Task: estimate the DFT-r2SCAN result for ZnCdMgSe3 (No. 44).
Answer: cell volume 310.4 Å³, number of atoms in the cell 12 and volume per atom 25.86 Å³

Task: estimate the PET-OMat-S (machine-learned potential) result for Ga2Al2Sr (No. 139).
Answer: cell volume V (Z = 2) 214.4 Å³

Task: estimate the DFT-r2SCAN result for Ba3Tl2O6 (No. 139).
Answer: unit cell volume (22 atoms) 405.7 Å³

Task: estimate the DFT-r2SCAN result for TaY3N4 (No. 65).
Answer: unit cell volume 211.7 Å³ and number of formula units Z 2

Task: estimate the DFT-r2SCAN result for ordered Cd0.4Hg0.6S0.6Se0.4 (No. 44).
Answer: unit cell volume (20 atoms) 542.5 Å³

Task: estimate the r2SCAN+rVV10 result for CdTe.
Answer: unit cell volume 277.2 Å³ and number of atoms in the cell 8

Task: estimate the DFT-r2SCAN result for In5AuRh4 (No. 123).
Answer: volume of the unit cell 171.1 Å³ and number of formula units Z 1

Q: What does DFT-r2SCAN give for β-PtO2 (Pnnm)?
A: The unit cell volume is 64.32 Å³, the number of atoms in the cell is 6 and the volume per atom is 10.72 Å³.

Task: estimate the PET-OMat-S (machine-learned potential) result for WFe5Si4 (No. 123).
Answer: unit cell volume 109.9 Å³ and number of formula units Z 1

Task: estimate the PET-MAD-S 1.6 (machine-learned potential) result for WY6O12 (No. 148).
Answer: unit cell volume (hexagonal axes) 769.8 Å³, number of atoms in the cell 57 and volume per atom 13.50 Å³

Task: estimate the DFT-r2SCAN result for ZnNiMn2 (No. 225).
Answer: volume of the conventional unit cell (16 atoms) 210.4 Å³

Q: What does r2SCAN+rVV10 give for Ag2Na3RbSb2 (No. 6)?
A: The cell volume is 230.7 Å³ and the number of formula units Z is 1.

Q: What does DFT-PBEsol give for Pt2ThSi2 (No. 69)?
A: The unit cell volume is 351.8 Å³, the number of formula units Z is 4 and the volume per atom is 17.59 Å³.

Q: What does DFT-PBE give for BePt2Sc (No. 62)?
A: The volume of the unit cell (Z = 4) is 237.3 Å³.

Q: What does DFT (LDA) give for alpha-NO2?
A: The volume of the unit cell (Z = 12) is 414.1 Å³ and the volume per atom is 11.50 Å³.

Task: estimate the SevenNet-0 (machine-learned potential) result for wurtzite CdO.
Answer: cell volume V (Z = 2) 68.11 Å³ and volume per atom 17.03 Å³

Task: estimate the AM05 result for AuCaAs (No. 38).
Answer: conventional cell volume 133.8 Å³ and number of atoms in the cell 6

Task: estimate the MACE-MPA-0 (machine-learned potential) result for TaLiO3 (No. 63).
Answer: unit-cell volume 295.7 Å³ and number of atoms in the cell 20

Q: What does r2SCAN+U give for Fe2Ni3Mg6O12 (No. 12)?
A: The volume of the conventional unit cell is 1322 Å³ and the number of formula units Z is 6.

Task: estimate the DFT-r2SCAN result for Al4P3As (No. 115).
Answer: cell volume V 168.4 Å³, number of formula units Z 1 and volume per atom 21.05 Å³

Task: estimate the CHGNet 0.3.0 (machine-learned potential) result for UNi2P2 (I4/mmm).
Answer: unit cell volume 140.2 Å³ and number of atoms in the cell 10

Task: estimate the rVV10 result for GeP (No. 12).
Answer: conventional cell volume (Z = 4) 181.1 Å³

Q: What does DFT-r2SCAN give for Sr3O(O2)2 (C2/m)?
A: The volume of the conventional unit cell (16 atoms) is 240.8 Å³.

Task: estimate the DFT-r2SCAN result for Cs2SrSnI6 (C2/m).
Answer: conventional cell volume (Z = 2) 943.4 Å³

Q: What does PET-MAD-S 1.6 (machine-learned potential) give for InLi2SbSe4 (No. 119)?
A: The volume of the conventional unit cell (Z = 2) is 356.6 Å³.

Q: What does DFT-PBEsol give for ordered Ba0.5Sr0.5TeO3 (No. 6)?
A: The unit cell volume (10 atoms) is 171.5 Å³.

Task: estimate the DFT-r2SCAN result for CdCu2GeSe3S (No. 8).
Answer: unit cell volume 355.8 Å³ and number of formula units Z 2

Task: estimate the DFT-HSE06 result for SnVTa (No. 74).
Answer: volume of the conventional unit cell (12 atoms) 207.9 Å³

Q: What does HSE12s give for MnCu3 (No. 166) (remark: not the ground state)?
A: The conventional cell volume (hexagonal axes, 12 atoms) is 164.7 Å³ and the volume per atom is 13.72 Å³.

Q: What does r2SCAN+rVV10 give for MgLiCl3 (No. 12)?
A: The cell volume (20 atoms) is 418.6 Å³ and the volume per atom is 20.93 Å³.

Q: What does TPSS give for Ga5InN6 (No. 6)?
A: The unit-cell volume is 147.5 Å³ and the number of formula units Z is 1.

Q: What does SevenNet-0 (machine-learned potential) give for Si2GeO6 (No. 5)?
A: The unit cell volume (Z = 2) is 246.6 Å³.